Calculated properties

Task: estimate the r²SCAN+rVV10, quasi-harmonic to first order, at constant pressure, with the electrons' part, if any result for trigonal Ga3S6Sc (#162).
Answer: heat capacity at constant pressure at 300 K by r2SCAN 223 J/(mol K)

Q: What does r2SCAN give for MgAgZnAl (F-43m)?
A: The energy above hull is 100 meV/atom, the cohesive energy is 2.45 eV/atom, the states at Fermi level is 0.28 per eV per atom, the unenhanced Sommerfeld coefficient is 2.64 mJ/(mol K²) and the density is 5.65 g/cm³.